When Zn3SeS2 in Imm2 (temperature: 300) is calculated with Boltzmann equation in r2SCAN, the isotropic average of the lattice thermal conductivity at 300 K at the r2SCAN level is 20.48 W m⁻¹ K⁻¹, the r2SCAN BTE phonon thermal conductivity κph in the direction of poorest heat conduction at 300 K is 19.31 W m⁻¹ K⁻¹, the lattice thermal conductivity anisotropy ratio κ_max/κ_min at 300 K (BTE, r2SCAN) is 1.12, the mean ratio of phonon line width to phonon frequency at 300 K (DFT-BTE, r2SCAN) is 1.45 % and the proportion of κL due to wave-like phonon tunnelling at 300 K (Boltzmann equation, r2SCAN) is 0.75 %.

We ran Boltzmann equation in r2SCAN on OsBeGe in I4mm (temperature: 300) and found that its isotropic average of the lattice thermal conductivity at 300 K at the r2SCAN level is 28.4 W m⁻¹ K⁻¹, its r2SCAN BTE phonon thermal conductivity κph in the direction of poorest heat conduction at 300 K is 24.35 W m⁻¹ K⁻¹, its lattice thermal conductivity anisotropy ratio κ_max/κ_min at 300 K (BTE, r2SCAN) is 1.25, its mean ratio of phonon line width to phonon frequency at 300 K (DFT-BTE, r2SCAN) is 0.42 % and its proportion of κL due to wave-like phonon tunnelling at 300 K (Boltzmann equation, r2SCAN) is 0.17 %.

We ran Boltzmann equation in r2SCAN on phenakite-type Be2GeO4 (temperature: 300) and found that its isotropic average of the lattice thermal conductivity at 300 K at the r2SCAN level is 31.4 W m⁻¹ K⁻¹, its r2SCAN BTE phonon thermal conductivity κph in the direction of poorest heat conduction at 300 K is 26.68 W m⁻¹ K⁻¹, its lattice thermal conductivity anisotropy ratio κ_max/κ_min at 300 K (BTE, r2SCAN) is 1.53, its mean ratio of phonon line width to phonon frequency at 300 K (DFT-BTE, r2SCAN) is 0.40 % and its proportion of κL due to wave-like phonon tunnelling at 300 K (Boltzmann equation, r2SCAN) is 2.00 %.

When Ag2BeSnSe4 in I-4 (temperature: 300) is calculated with Boltzmann equation in r2SCAN, the isotropic average of the lattice thermal conductivity at 300 K at the r2SCAN level is 0.794 W m⁻¹ K⁻¹, the r2SCAN BTE phonon thermal conductivity κph in the direction of poorest heat conduction at 300 K is 0.68 W m⁻¹ K⁻¹, the lattice thermal conductivity anisotropy ratio κ_max/κ_min at 300 K (BTE, r2SCAN) is 1.26, the mean ratio of phonon line width to phonon frequency at 300 K (DFT-BTE, r2SCAN) is 4.48 % and the proportion of κL due to wave-like phonon tunnelling at 300 K (Boltzmann equation, r2SCAN) is 13.41 %.